First-principles data

With r2SCAN+D4+SOC, we obtain for BeMg4SSe4 (R3m) a unit cell volume (hexagonal axes, 30 atoms) of 704.0 Å³.
Calculations on MgPdGa (#14) with r2SCAN meta-GGA yield a unit-cell volume of 206.5 Å³, a number of atoms in the cell of 12 and a volume per atom of 17.21 Å³.
Calculations on InAlPSb (#156) with GGA-PBE yield a unit cell volume of 111.8 Å³ and a number of formula units Z of 1.
With GGA-PBEsol, we obtain for ZnCu7 (#225) a cell volume (32 atoms) of 370.6 Å³.